1. BaAuCmSe$_3$ (Cmcm): r²SCAN+rVV10 conventional cell volume 648.0 Å³, number of atoms in the cell 24
2. BaMgAsCl (P4/nmm): vdW-DF-cx conventional cell volume 214.2 Å³, number of atoms in the cell 8
3. BaSrZrTiO$_6$ (Pmm2): DFT (PBEsol) conventional cell volume 132.6 Å³, number of formula units Z 1
4. Bi2Te3-type indium sesquitelluride (R$\bar{3}$m): r²SCAN+D3(BJ) conventional cell volume (hexagonal axes, Z = 3) 462.8 Å³
5. LiMnSbO$_4$ (Imma): r²SCAN+U conventional cell volume 326.5 Å³, number of formula units Z 4, volume per atom 11.66 Å³
6. CaMn$_3$Fe$_3$P$_4$ (P$\bar{6}$m2): DFT (PBE) conventional cell volume 136.0 Å³, number of formula units Z 1
7. Nb3Rh2Pb2 (I4/mmm): r²SCAN+rVV10 conventional cell volume (Z = 2) 277.9 Å³, volume per atom 19.85 Å³
8. SnAs (I4mm): DFT (PBEsol) conventional cell volume 96.84 Å³, number of atoms in the cell 4, volume per atom 24.21 Å³